DFT results

compound & space group & theory & result \\
\hline
Mo1 O4 Ta1 & P2$_1$/c & PBE & unit-cell volume (12 atoms) 131.7 Å³ \\
ordered W$_{0.5}$Mo$_{0.5}$ & R$\bar{3}$m & LDA & unit-cell volume (hexagonal axes, 6 atoms) 93.38 Å³ \\
Cd6 S5 Se1 & P31m & PBEsol & unit-cell volume (12 atoms) 302.9 Å³ \\
As1 Bi2 Sb1 Y4 & Cmmm & HSE06 & unit-cell volume (16 atoms) 467.0 Å³ \\
CsSrCl3 & P4/mbm & PBEsol & unit-cell volume 342.7 Å³; number of formula units Z 2; volume per atom 34.27 Å³ \\
Co3 Mn1 Y2 & R$\bar{3}$m & PBEsol & unit-cell volume (hexagonal axes, Z = 3) 265.3 Å³; volume per atom 14.74 Å³ \\
Ga1 Hf1 Pd1 & P$\bar{6}$m2 & PBEsol & unit-cell volume 49.86 Å³; number of formula units Z 1; volume per atom 16.62 Å³ \\
Ba3 Se7 Th1 & Imm2 & RPBE & unit-cell volume 742.1 Å³; number of formula units Z 2 \\
Pb2SSe & I41/amd & r2SCAN & unit-cell volume 449.3 Å³; number of atoms in the cell 16 \\
As1 Te2 Tl1 & R3m & r²SCAN+SOC & unit-cell volume (hexagonal axes) 375.1 Å³; number of atoms in the cell 12 \\
Ru4 Sc1 Ta2 V1 & P4/mmm & PBEsol & unit-cell volume 119.5 Å³; number of atoms in the cell 8 \\
Na2TeO3 & Pma2 & rVV10 & unit-cell volume 193.1 Å³; number of atoms in the cell 12; volume per atom 16.09 Å³ \\